| crystal | space group | theory | magnetic moment [μB per formula unit] |
|---|---|---|---|
| CsBe2F5 | P321 | DFT-HSE06 | 0.00 |